DFT results

| Compound | Space group | Functional | Remark | Result |
|---|---|---|---|---|
| Hf2 S6 V1 | P-31m, no. 162 | DFT (LDA) | doubtful: it includes the strain energy of another functional's geometry | formation energy -1.58 eV/atom |
| Br8 F1 Pu2 | C2/m, no. 12 | r²SCAN+rVV10 | - | states at Fermi level with spin-orbit coupling 0.51 per eV per atom |
| Ag1 Ba6 I3 Te2 | C2/m, no. 12 | hybrid DFT (HSE06) | - | sizes of the largest moments within atomic spheres (Ag) 0.21 μB; sizes of the largest moments within atomic spheres (Ba) 0.10 μB |
| Al1 Y2 Zn1 | Amm2, no. 38 | vdW-DF3-opt1 | - | volume 23.1 Å³/atom |